First-principles data

Cs2PaCl2F4 (C2/m)
functional: r²SCAN+rVV10 shifted to the HSE06 gap
n (λ = 589 nm, E at 25° to c): 1.55
refractive index along the b axis at 589 nm: 1.57
refractive index n at 21° from [100] (λ = 589 nm): 1.61